DFT results

intermetallic Mg2Ag5Sn (I4/mmm); DFT (r2SCAN); partial DOS of Ag 4d states at E_F per eV and Ag atom: 0.035; partial DOS of Sn 5s states at E_F per eV and Sn atom: 0.099; partial DOS of Sn 5p states at E_F per eV and Sn atom: 0.42
BaZr2S4 (Cmcm); DFT (r2SCAN); partial DOS of Ba 5d states at E_F per eV and Ba atom: 0.053; partial DOS of Zr 4d states at E_F per eV and Zr atom: 0.86; partial DOS of S 3p states at E_F per eV and S atom: 0.062
FeNi5Pt2 (Pbam); DFT (r2SCAN); partial DOS of Fe 3d states at E_F per eV and Fe atom: 0.35; partial DOS of Ni 3d states at E_F per eV and Ni atom: 0.79; partial DOS of Pt 5d states at E_F per eV and Pt atom: 0.30
LaPdAl (P-62m); DFT (r2SCAN); partial DOS of La 5d states at E_F per eV and La atom: 0.78; partial DOS of La 4f states at E_F per eV and La atom: 0.13; partial DOS of Pd 4d states at E_F per eV and Pd atom: 0.21; partial DOS of Al 3p states at E_F per eV and Al atom: 0.74
TlSe2Cl6 (C2/c); r²SCAN+rVV10; partial DOS of Tl 6s states at E_F per eV and Tl atom: 0.022; partial DOS of Tl 6p states at E_F per eV and Tl atom: 0.022; partial DOS of Se 4p states at E_F per eV and Se atom: 0.67; partial DOS of Cl 3p states at E_F per eV and Cl atom: 0.12
intermetallic La3Ni2Ru4 (P-1); DFT (r2SCAN); partial DOS of La 5d states at E_F per eV and La atom: 0.26; partial DOS of La 4f states at E_F per eV and La atom: 0.056; partial DOS of Ni 3d states at E_F per eV and Ni atom: 0.52; partial DOS of Ru 4d states at E_F per eV and Ru atom: 0.92
intermetallic La3PdAg3 (Imm2); DFT (r2SCAN); partial DOS of La 5d states at E_F per eV and La atom: 1.34; partial DOS of La 4f states at E_F per eV and La atom: 0.12; partial DOS of Pd 4d states at E_F per eV and Pd atom: 0.11; partial DOS of Ag 4d states at E_F per eV and Ag atom: 0.050
strontium silver silicide (Sr3Ag4Si2) (C2/m); DFT (r2SCAN); partial DOS of Sr 4d states at E_F per eV and Sr atom: 0.34; partial DOS of Ag 4d states at E_F per eV and Ag atom: 0.066; partial DOS of Si 3p states at E_F per eV and Si atom: 0.92
intermetallic ScMgPd (I4mm); DFT (r2SCAN); partial DOS of Sc 3d states at E_F per eV and Sc atom: 0.53; partial DOS of Pd 4d states at E_F per eV and Pd atom: 0.10
MgZrPd2Cu2Al2 (P-4m2); DFT (r2SCAN); partial DOS of Zr 4d states at E_F per eV and Zr atom: 1.15; partial DOS of Pd 4d states at E_F per eV and Pd atom: 0.25; partial DOS of Cu 3d states at E_F per eV and Cu atom: 0.14; partial DOS of Al 3p states at E_F per eV and Al atom: 0.44
RbNa2Te4 (C2/c); r²SCAN+rVV10; partial DOS of Te 5s states at E_F per eV and Te atom: 0.015; partial DOS of Te 5p states at E_F per eV and Te atom: 0.56
Mo2Pd3Pt4 (C2/m); DFT (r2SCAN); partial DOS of Mo 4d states at E_F per eV and Mo atom: 1.12; partial DOS of Pd 4d states at E_F per eV and Pd atom: 0.31; partial DOS of Pt 5d states at E_F per eV and Pt atom: 0.35